At the r²SCAN+rVV10 level, hexagonal niobium nitride (101̄0) on a rhombohedral KPrS₂(101̄4) substrate shows a shortest interatomic distance across the interface of 2.35 Å and an interface dipole of 1.63 eV.
According to HSE06 + SOC, hole carriers in Li₂Ta₄O₁₁ (R3̄c) has a maximum PF/τ at 300 K of 6.8 ×10¹⁰ W/(m K² s), a maximum PF/τ at 600 K of 17 ×10¹⁰ W/(m K² s) and a maximum PF/τ at 900 K of 21 ×10¹⁰ W/(m K² s).
According to r²SCAN, PZT 60/40 (Cm) has an effective longitudinal optical phonon frequency of 58 meV.
According to r²SCAN+rVV10 shifted to the HSE06 gap, ZrS₂I₂ (P1̄) has a calculated absorption threshold measured from the band-gap energy of 0.07 eV, a direct optical absorption onset E_onset at 10 μm⁻¹ of 2.57 eV, a coefficient of direct absorption for 589 nm light of 0.87 per μm and a limiting efficiency of a 0.5-micrometre-thick solar cell based on the direct absorption spectrum of 18.7 %.
At the HSE06 + SOC level, CdGeAsP (I2₁2₁2₁) shows a relaxation-time-normalized electrical conductivity of the undoped crystal parallel to the a axis at 600 K of 7.2e-05 ×10¹⁸ per Ω m s, a relaxation-time-normalized electrical conductivity of the undoped crystal parallel to the a axis at 900 K of 0.0048 ×10¹⁸ per Ω m s, an intrinsic electrical conductivity in the b direction divided by the relaxation time at 600 K of 6.6e-05 ×10¹⁸ per Ω m s, an intrinsic electrical conductivity in the b direction divided by the relaxation time at 900 K of 0.0045 ×10¹⁸ per Ω m s, an undoped electrical conductivity over relaxation time along the c axis at 600 K of 8e-05 ×10¹⁸ per Ω m s and an undoped electrical conductivity over relaxation time along the c axis at 900 K of 0.0053 ×10¹⁸ per Ω m s.
According to r²SCAN, Sr₃MgGeN₄ (Pnna) (remark: without LO-TO splitting) has a highest optical phonon frequency at Γ of 655 cm-1.
At the HSE06 level, La₃AsS₂ (Immm) shows a calculated bandgap energy of 0.00 eV.
At the LDA level, NaAgF₂ (P2₁/m) shows a calculated bandgap energy of 0.61 eV.
At the r²SCAN level, BaRhGeH (P4/nmm) shows a formation enthalpy of -0.75 eV/atom.
At the r²SCAN + SOC level, Ga₅As₂PS₃ (Pmm2) shows a 900 K thermoelectric power (TEP) without doping of -522 uV/K.
According to r²SCAN, Sc6Ru5Zn (Immm) has a mass per unit volume of 7.03 g cm⁻³, an E_hull (compound itself excluded from the hull) of -16 meV per atom, a cohesive energy of 5.35 eV/atom and a DOS at EF of 0.49 per eV per atom.
According to HSE06, MgCdSi₂As₄ (I4̄) has a calculated minimum direct energy gap of 1.87 eV.
At the r²SCAN level, α-sodium metavanadate shows a V 3d orbital occupancy per atom of 2.9, a band center ε_3d − E_VBM of occupied V states of -2.81 eV, an O 2p orbital occupancy per atom of 4.8 and a band center ε_2p − E_VBM of occupied O states of -1.77 eV.
At the r²SCAN level, YPd₂GaSi (P4/nmm) shows a DOS(EF) of 0.51 per eV per atom.
At the HSE12s level, Y8AsP3Te4 (R-3m) shows an electronic density of states near the Fermi level (within about 0.4 eV) of 0.317 states/eV per atom.
According to r²SCAN, La₂Ir₅B₄ (Fmmm) has a lanthanum electric field gradient (Vzz) of -19.7 ×10²¹ V/m², an EFG asymmetry parameter η at the La site of 0.98, a La quadrupolar coupling magnitude of 98.3 MHz, a highest NQR transition frequency for La of 18.9 MHz, a boron electric field gradient (Vzz) of 0.68 ×10²¹ V/m² and an EFG asymmetry parameter η at the B site of 0.64.
According to r²SCAN, V3AlB4 (Pmmm) has a modulus of rigidity of 191 GPa, an elastic modulus (E) of 451 GPa, a Poisson's ratio of 0.18, a mass per unit volume of 5.02 g cm⁻³, a bulk modulus B of 232 GPa and a universal anisotropy factor AU of 0.12.
According to r²SCAN, a B2 HfCo(221) slab has an E_vac − EF of 3.55 eV.
According to r²SCAN+rVV10, WMoS₄ (P3̄m1) has an atomic volume of 18.1 Å³/atom.
According to r²SCAN, YAg₅ (F4̄3m) has a K0 of 94 GPa.
In the lab, NaH (Fm-3m) shows a = 4.88 Å (rock salt, X-ray diffraction). According to MS2, B1 sodium hydride has an a of 4.770 Å.
At the LDA level, a neutral Si vacancy (site 7 of 8) in SnSi8C (Cm) (30-atom cell, from the pure elements) (remark: doubtful: it includes the strain energy of another functional's geometry) shows a defect formation enthalpy ΔHf of 1.00 eV.
According to r²SCAN, Fe₅NiIr₄ (P4/mmm) has a 3d-projected local density of states at the Fermi level per eV per iron atom of 0.30, a 3d-projected local density of states at the Fermi level per eV per nickel atom of 0.53 and a 5d-projected local density of states at the Fermi level per eV per iridium atom of 0.26.
According to r²SCAN + SOC, La₂MgCo₂ (Immm) has a Co orbital moment for magnetization along the c axis of 0.067 μB.
According to PBEsol, Nb₃W₂Mo (P2/m) (uniaxial strain ε = +0.75% along [001]) has a lowest zone-center optical phonon frequency (negative if imaginary) of 106.4 cm-1.
According to HSE06, a vacancy on the As sublattice (V_As) in CsCdAsSe₃ (P2₁/c) has a trap level Et − Ev (1-/1+) of 1.21 eV, a trap depth Ec − Et (1-/1+) of 1.62 eV, a trap level Et − Ev (3-/1-) of 2.42 eV and a trap depth Ec − Et (3-/1-) of 0.41 eV.
According to r²SCAN, Ni₂Pd₄Zn (C2/m) has a calculated bandgap energy of 0.00 eV.
At the r²SCAN+rVV10 level, a-Ta₁₂.₉Hf₈.₅Zr₈.₅Al₁.₆O₆₈.₆ (remark: a learned potential made the glass; this method failed its lab check; its conductivities tend to be low) shows a κAF at 300 K of 0.832 W/m·K and a coefficient of thermal diffusivity at 300 K of 0.341 mm²/s.
According to r²SCANh, Ca₅VO₆ (C2/m) (uniaxial strain ε = -1% along [010]) (remark: not the ground state) has an atomic volume of 12.9 Å³/atom.
According to r²SCAN with HSE06 band edges, the O self-interstitial (Oᵢ) in Ruddlesden-Popper strontium orthotitanate (I4/mmm) (at the chemical potential limit most favorable to the defect) has a defect formation energy ΔHD,q (q = +1, EF = EV) of 0.96 eV, a defect formation energy ΔHD,q (q = 0, EF = EV) of 1.90 eV, a defect formation energy ΔHD,q (q = -1, EF = EV) of 4.59 eV and a defect formation energy ΔHD,q (q = -2, EF = EV) of 6.79 eV.
According to r²SCAN+rVV10, FrGdZnS₃ (Cmcm) has an AFM ordering temperature (TN) of 4.1 K, a mean-field ordering temperature of 10 K, a TCW of -9.9 K, a magnon bandwidth W of 0.74 meV and a maximum spin wave speed c_max of 0.40 km s⁻¹.
At the PET-OMat-S (machine-learned potential) level, orthorhombic lanthanum lutetium oxide shows an atomic volume of 14.7 Å³/atom.